Calculated properties

monoclinic Ga$_{3}$In$_{3}$AsN$_{5}$ (Pm) by r²SCAN+D3(BJ) => volume of the unit cell (24 atoms) 369.6 Å³
cubic MnMg$_{3}$Te$_{4}$ (P$\bar{4}$3m) by DFT-r2SCAN => unit-cell volume 266.4 Å³, number of atoms in the cell 8